Simulation summary

intermetallic Co4ZnGa3 in R-3m / r²SCAN / elastic constant (C11): 314 GPa / elastic constant (C12): 98.6 GPa / elastic constant (C13): 75.4 GPa / elastic constant (C33): 337 GPa / elastic constant (C44): 83.5 GPa / elastic constant (C14): -33.0 GPa
bismuth magnesium iridium oxide (BiMg2IrO8) in Cmmm / r²SCAN / elastic constant (C11): 290 GPa / elastic constant (C12): 35.1 GPa / elastic constant (C13): 81.2 GPa / elastic constant (C22): 234 GPa / elastic constant (C23): 102 GPa / elastic constant (C33): 329 GPa
cesium indium sulfide (CsIn5S8) in C2/m / r²SCAN / elastic constant (C11): 95.9 GPa / elastic constant (C12): 35.2 GPa / elastic constant (C13): 22.4 GPa / elastic constant (C22): 94.0 GPa / elastic constant (C23): 19.5 GPa / elastic constant (C33): 71.0 GPa
strontium bismuth oxide (Sr4Bi2O) in I4mm / r2SCAN+rVV10 / elastic constant (C11): 89.2 GPa / elastic constant (C12): 21.8 GPa / elastic constant (C13): 23.9 GPa / elastic constant (C33): 49.8 GPa / elastic constant (C44): 24.7 GPa / elastic constant (C66): 36.0 GPa
RbFeBP2O8(OH) in P2_1/c / r2SCAN+U / elastic constant (C46): 21.5 GPa
manganese iron germanide (Mn2FeGe5) in P-4n2 / r²SCAN / elastic constant (C11): 189 GPa / elastic constant (C12): 56.2 GPa / elastic constant (C13): 30.0 GPa / elastic constant (C33): 160 GPa / elastic constant (C44): 74.4 GPa / elastic constant (C66): 87.2 GPa
Ag4P3Se4 in P-1 / r²SCAN / elastic constant (C24): -3.6 GPa / elastic constant (C25): -3.1 GPa / elastic constant (C26): 2.8 GPa / elastic constant (C34): -6.4 GPa / elastic constant (C35): -8.0 GPa / elastic constant (C36): -0.6 GPa
NiSeO2 in P1 / r2SCAN+U / elastic constant (C11): 82.4 GPa / elastic constant (C12): 14.0 GPa / elastic constant (C13): 19.4 GPa / elastic constant (C22): 81.2 GPa / elastic constant (C23): 31.2 GPa / elastic constant (C33): 166 GPa